Calculated properties

Compound; Space group; System; Method; Remark; Result
α-stannous oxide; -; tin monovacancy adjacent to hydrogen in an interstitial position; HSE06; -; binding energy of the complex for (V(Sn)-Hᵢ)⁻ from V(Sn)²⁻ + Hᵢ⁺ (positive = bound) 1.70 eV
rutile GeO2; P42/mnm; F on O's site next to a vacancy of Ge; HSE06; "F_O–v_Ge can rearrange into a lower defect; v_Ge can rearrange into a lower defect"; binding energy of the complex for Fermi energy at mid-gap (positive = bound) 2.54 eV
wurtzite ZnO; P63mc; Cl on O's site next to Na on Zn's site; PBE0; a level of Na_Zn may be missing; binding energy of the complex for (Cl(O)-Na(Zn))⁰ from Cl(O)⁺ + Na(Zn)⁻ (positive = bound) 0.68 eV
β-gallia; C2/m; substitutional calcium impurity at the gallium site adjacent to a substitutional indium impurity at the gallium site; HSE06; -; "binding energy of the complex for Fermi level at the host's own trapped hole's level (positive = bound) 0.05 eV; binding energy of the complex for Fermi energy at mid-gap (positive = bound) 0.02 eV; binding energy of the complex for Fermi energy at the conduction band edge (positive = bound) 0.02 eV; binding energy of the complex for neutral defects (positive = bound) 0.03 eV"
hexagonal La2O3; P-3m1; Ge on La's site next to interstitial H; PBE0; the host may rearrange around Ge_La–H_i(0); binding energy of the complex for (Ge(La)-Hᵢ)⁰ from Ge(La)⁺ + Hᵢ⁻ (positive = bound) 0.96 eV
gallium(III) nitride; -; substitutional indium impurity at the gallium site adjacent to a substitutional magnesium impurity at the gallium site; HSE06; -; "binding energy of the complex for Fermi energy at mid-gap (positive = bound) -0.02 eV; binding energy of the complex for Fermi energy at the conduction band edge (positive = bound) -0.02 eV"
zinc blende SiGe; F4̄3m; substitutional boron impurity at the silicon site adjacent to fluorine in an interstitial position, an ordered alloy; HSE06; "B_Si–F_i(0) can rearrange into a lower defect; B_Si–F_i can rearrange into a lower defect; B_Si(-1) can rearrange into a lower defect; F_i(+1) can rearrange into a lower defect; F_i can rearrange into a lower defect"; binding energy of the complex for (B(Si)-Fᵢ)⁰ from B(Si)⁻ + Fᵢ⁺ (positive = bound) 0.51 eV
zinc-blende AlAs; F-43m; Be on Al's site next to interstitial H; HSE06; Be_Al–H_i(-2) is lower with its parts further apart; binding energy of the complex for Fermi energy at the conduction band edge (positive = bound) -0.39 eV
zinc(II) selenide; -; substitutional indium impurity at the zinc site adjacent to a selenium monovacancy; r²SCAN; -; "binding energy of the complex for (In(Zn)-V(Se))³⁺ from In(Zn)⁺ + V(Se)²⁺ (positive = bound) -1.11 eV; binding energy of the complex for (In(Zn)-V(Se))⁺ from In(Zn)⁺ + V(Se)⁰ (positive = bound) 1.12 eV"
C-type scandium(III) oxide; -; substitutional fluorine impurity at the oxygen site adjacent to a substitutional magnesium impurity at the scandium site; PBE0; -; "binding energy of the complex for (F(O)-Mg(Sc))⁺ from F(O)⁺ + Mg(Sc)⁰ (positive = bound) 0.26 eV; binding energy of the complex for (F(O)-Mg(Sc))⁰ from F(O)⁺ + Mg(Sc)⁻ (positive = bound) 0.52 eV"
alpha-quartz silicon dioxide; P3₂21; substitutional aluminum impurity at the silicon site adjacent to a substitutional magnesium impurity at the silicon site; HSE06; Al_Si–Mg_Si(-3) may not be converged; binding energy of the complex for (Al(Si)-Mg(Si))³⁻ from Al(Si)⁻ + Mg(Si)²⁻ (positive = bound) -2.19 eV
m-hafnium dioxide; -; substitutional niobium impurity at the hafnium site adjacent to a substitutional silicon impurity at the hafnium site; HSE06; some electrons of Si_Hf(-2) may be the host's own; binding energy of the complex for Fermi energy at the conduction band edge (positive = bound) -0.23 eV
zinc blende ZnS; F4̄3m; substitutional chlorine impurity at the sulfur site adjacent to hydrogen in an interstitial position; r²SCAN; -; binding energy of the complex for (Cl(S)-Hᵢ)⁰ from Cl(S)⁺ + Hᵢ⁻ (positive = bound) 0.96 eV
baddeleyite (zirconium oxide); -; substitutional germanium impurity at the zirconium site adjacent to a substitutional scandium impurity at the zirconium site; HSE06; "the host may rearrange around Ge_Zr–Sc_Zr(+1); the host may rearrange around Sc_Zr(+1)"; binding energy of the complex for Fermi level at the host's own trapped hole's level (positive = bound) 0.16 eV
aluminum nitride; -; substitutional calcium impurity at the aluminum site adjacent to a substitutional gallium impurity at the aluminum site; HSE06; -; "binding energy of the complex for Fermi energy at the valence band edge (positive = bound) 0.02 eV; binding energy of the complex for Fermi energy at mid-gap (positive = bound) -0.04 eV; binding energy of the complex for Fermi energy at the conduction band edge (positive = bound) -0.04 eV; binding energy of the complex for neutral defects (positive = bound) 0.01 eV"
C; Fd-3m; S on C's site next to S on C's site; r²SCAN; S_C–S_C(+3) may not be converged; binding energy of the complex for (S(C)-S(C))³⁺ from S(C)⁺ + S(C)²⁺ (positive = bound) -2.06 eV
disilicon dinitride oxide; Cmc2₁; hydrogen in an interstitial position adjacent to hydrogen in an interstitial position; HSE06; the host may rearrange around H_i–H_i(-2); binding energy of the complex for Fermi energy at the conduction band edge (positive = bound) -0.12 eV
wurtzite beryllia; P6₃mc; substitutional boron impurity at the beryllium site adjacent to a substitutional boron impurity at the beryllium site; HSE06; "the host may rearrange around B_Be–B_Be(-4); B_Be–B_Be(-4) may not be converged"; binding energy of the complex for (B(Be)-B(Be))⁴⁻ from B(Be)³⁻ + B(Be)⁻ (positive = bound) 2.58 eV
molybdenite (molybdenum(IV) sulfide); P6₃/mmc; substitutional fluorine impurity at the sulfur site adjacent to a substitutional niobium impurity at the molybdenum site; HSE06; -; "binding energy of the complex for Fermi energy at the valence band edge (positive = bound) 0.86 eV; binding energy of the complex for Fermi energy at mid-gap (positive = bound) 0.69 eV; binding energy of the complex for Fermi energy at the conduction band edge (positive = bound) 0.29 eV; binding energy of the complex for neutral defects (positive = bound) 1.41 eV"
Cu2O; Pn-3m; vacancy of Cu next to a vacancy of Cu; HSE06; "the host may rearrange around v_Cu–v_Cu(-1); the host may rearrange around v_Cu(0)"; binding energy of the complex for (V(Cu)-V(Cu))⁻ from V(Cu)⁻ + V(Cu)⁰ (positive = bound) 0.30 eV
HZO; Pc; substitutional fluorine impurity at the oxygen site adjacent to an oxygen self-interstitial, an ordered alloy; r²SCAN; the host may rearrange around F_O–O_i(-3); binding energy of the complex for (F(O)-Oᵢ)³⁻ from F(O)⁻ + Oᵢ²⁻ (positive = bound) 1.07 eV
β-silicon nitride; P6₃/m; substitutional hafnium impurity at the silicon site adjacent to a substitutional magnesium impurity at the silicon site; HSE06; -; "binding energy of the complex for Fermi energy at mid-gap (positive = bound) 0.05 eV; binding energy of the complex for neutral defects (positive = bound) 0.47 eV"
hexagonal boron nitride; -; nitrogen-on-boron antisite defect adjacent to a nitrogen-on-boron antisite defect; HSE06; N_B(+2) may not be converged; binding energy of the complex for Fermi energy at the valence band edge (positive = bound) -1.63 eV
rutile stannic oxide; -; substitutional indium impurity at the tin site adjacent to a substitutional antimony impurity at the tin site; PBE0; -; "binding energy of the complex for (In(Sn)-Sb(Sn))⁺ from In(Sn)⁰ + Sb(Sn)⁺ (positive = bound) 0.26 eV; binding energy of the complex for (In(Sn)-Sb(Sn))⁰ from In(Sn)⁻ + Sb(Sn)⁺ (positive = bound) 0.53 eV"